Computed values

With r2SCAN+rVV10 shifted to the HSE06 gap, we obtain for Cs3SbS4·H2O (P21/c) a 589 nm refractive index for polarization 55° off the c-axis of 1.99, a real part of the refractive index for E ∥ b at 589 nm of 1.99 and an index of refraction at 18° to the a-axis for a wavelength of 589 nm of 2.01. Calculations on Fr2LiCrCl6 (P-3m1) with r2SCAN+U+rVV10 yield a largest sphere-integrated spin magnetic moment of 2.74 μB. Calculations on Cs$_2$F$_6$V (Cmcm) with r2SCAN+U yield a root mean square displacement (RMSD) of F along the crystallographic a axis at 298 K of 0.148 Å, an RMS atomic displacement (F, b axis, 298 K) of 0.171 Å and an rms thermal displacement of F atoms parallel to c at 298 K of 0.175 Å. With r²SCAN, we obtain for AsHf$_6$Sn$_2$ (P$\bar{6}$2m) a Bader volume averaged over Hf sites of 18.0 Å³, a Bader volume averaged over Sn sites of 28.7 Å³ and a Bader volume averaged over As sites of 23.1 Å³. Calculations on IrSeSn (Pbca) with r²SCAN yield a shear modulus μ of 83 GPa and a tensile modulus of 205 GPa. With HISS, we obtain for AlB2P2Sb (P3m1) (remark: without LO-TO splitting) a top zone-centre optical mode of 744 1/cm. Calculations on F$_8$Ge$_2$V (P$\bar{1}$) with r2SCAN+U+rVV10 shifted to the HSE06 gap yield a zero-frequency electronic refractive index of 1.72, an optical dielectric constant of 2.95, a n at 589 nm of 1.79, a long-wavelength birefringence of 0.135, a birefringence Δn at 589 nm of 0.183 and an energy at which direct absorption first reaches 1 per micrometre of 2.64 eV. With PBEsol, we obtain for Ca$_2$Se$_3$Sr (P$\bar{3}$m1) a volume of 26.7 A^3/atom.